Calculated properties

Q: What does r²SCAN with HSE06 band edges give for a Cl atom occupying an O lattice site (Cl(O)) in scandium tungstate (Sc2W3O12) (space group Pbcn, No. 60) (site 8d at 0.17 0.36 0.2)?
A: The (+1/0) donor level above the valence band is 4.12 eV, the (+1/0) donor level below the conduction band is 1.62 eV and the (0/-1) acceptor level above the valence band is 5.17 eV.

Task: estimate the DD-RSH-CAM result for a vacant O site (Va(O)) in magnesium selenite (MgSeO3) (space group Pnma, No. 62) (site 8d at 0.18 0.08 0.36).
Answer: (+2/+1) double donor level above the valence band 2.13 eV, (+2/+1) double donor level below the conduction band 4.97 eV, (+1/0) donor level above the valence band 2.87 eV and (+1/0) donor level below the conduction band 4.23 eV

Q: What does r²SCAN with HSE06 band edges give for a vacant O site (Va(O)) in bismuth orthoborate (BiBO3) (space group P21/c, No. 14) (site 4e at 0.26 0.02 0.36) (remark: further charges may be stable)?
A: The (+2/0) transition level above the valence band is 2.73 eV, the (+2/0) transition level below the conduction band is 1.70 eV, the (0/-2) transition level above the valence band is 3.24 eV and the (0/-2) transition level below the conduction band is 1.19 eV.

Task: estimate the HSE result for a F atom occupying a S lattice site (F(S)) in vysotskite (palladium monosulfide) (remark: further charges may be stable).
Answer: (+1/0) donor level above the valence band 0.83 eV and (+1/0) donor level below the conduction band 0.02 eV

Q: What does HSE give for a defect pair of O at an interstitial site and a Si antisite on the N site (O(i)–Si(N)) in beta-trisilicon tetranitride (remark: Si_N–O_i(+1) can rearrange into a lower defect; the host may rearrange around Si_N–O_i(+1); Si_N–O_i can rearrange into a lower defect)?
A: The (+1/-1) transition level above the valence band is 2.29 eV and the (+1/-1) transition level below the conduction band is 3.49 eV.

Q: What does r²SCAN with HSE06 band edges give for Cu vacancy in RbCu2VS4 (space group Ama2) (site 4a at 0 0 0.26)?
A: The (0/-1) acceptor level above the valence band is 0.12 eV and the (0/-1) acceptor level below the conduction band is 2.03 eV.

Task: estimate the r²SCAN with HSE06 band edges result for a Si atom occupying a B lattice site (Si(B)) in wurtzite boron monophosphide.
Answer: (+1/0) donor level above the valence band 1.65 eV and (+1/0) donor level below the conduction band 0.06 eV

Task: estimate the r²SCAN+rVV10 with HSE06 band edges result for a Se antisite on the Hg site (Se(Hg)) in MgHg3Se4 (space group P-43m, No. 215).
Answer: (+2/+1) double donor level above the valence band 0.29 eV, (+2/+1) double donor level below the conduction band 0.48 eV, (+1/0) donor level above the valence band 0.36 eV and (+1/0) donor level below the conduction band 0.41 eV

Q: What does DD-RSH-CAM give for Mg on Ba's site in BaMg2P2 (space group P-3m1) (remark: further charges may be stable)?
A: The (+3/+2) triple donor level above the valence band is 0.03 eV, the (+3/+2) triple donor level below the conduction band is 1.95 eV, the (+2/0) transition level above the valence band is 0.29 eV and the (+2/0) transition level below the conduction band is 1.70 eV.

Task: estimate the r²SCAN with HSE06 band edges result for a Co atom occupying a Mg lattice site (Co(Mg)) in calcium magnesium nitride (CaMg2N2) (space group P-3m1, No. 164).
Answer: (+2/+1) double donor level above the valence band 0.75 eV, (+2/+1) double donor level below the conduction band 2.51 eV, (+1/0) donor level above the valence band 0.84 eV, (+1/0) donor level below the conduction band 2.41 eV, (0/-1) acceptor level above the valence band 2.50 eV and (0/-1) acceptor level below the conduction band 0.75 eV

Q: What does r²SCAN+rVV10 with HSE06 band edges give for a Te interstitial (Te(i)) in HgZn3Te4 (space group Pmn21, No. 31)?
A: The (+2/+1) double donor level above the valence band is 0.04 eV, the (+2/+1) double donor level below the conduction band is 1.60 eV, the (+1/0) donor level above the valence band is 0.35 eV and the (+1/0) donor level below the conduction band is 1.29 eV.

Task: estimate the DD-RSH-CAM result for H at an interstitial site (H(i)) in magnesium metagermanate (MgGeO3) (space group Pbca, No. 61).
Answer: (+1/-1) transition level above the valence band 5.87 eV and (+1/-1) transition level below the conduction band 1.28 eV

Q: What does r²SCAN+rVV10 with HSE06 band edges give for Cd vacancy in Cd2ZnTe2Se (space group Cmc21) (remark: further charges may be stable)?
A: The (+2/0) transition level above the valence band is 0.14 eV, the (+2/0) transition level below the conduction band is 1.61 eV, the (-1/-2) double acceptor level above the valence band is 0.74 eV and the (-1/-2) double acceptor level below the conduction band is 1.01 eV.

Task: estimate the HSE result for a Ge interstitial (Ge(i)) in Ca4GeN4 (space group P21/c, No. 14).
Answer: (+2/0) transition level above the valence band 1.58 eV, (+2/0) transition level below the conduction band 0.87 eV, (0/-1) acceptor level above the valence band 1.92 eV, (0/-1) acceptor level below the conduction band 0.54 eV, (-1/-2) double acceptor level above the valence band 2.34 eV and (-1/-2) double acceptor level below the conduction band 0.11 eV

Q: What does HSE give for Pm on Hg's site in Cu2HgGeSe2S2 (space group C2) (remark: 4f levels left out)?
A: The (+1/0) donor level above the valence band is 0.76 eV and the (+1/0) donor level below the conduction band is 0.00 eV.

Q: What does r²SCAN give for Ni at an interstitial site (Ni(i)) in non-crystalline In40O60 (mean over sites) (remark: the same calculation in HSE06 failed its lab check; a learned potential made the glass; only 1 of 6 sites gave a value)?
A: The (+1/0) donor level above the valence band is 1.99 eV.